{"compound": "ZrO2", "space_group": "P4/n", "method": "r2SCAN", "total magnetic moment per atom [Bohr magnetons per atom]": 0.00}
{"compound": "FeRe₂B₂", "space_group": "Immm, No. 71", "system": "no spin", "method": "r2SCAN", "bulk modulus B_0 [GPa]": 384}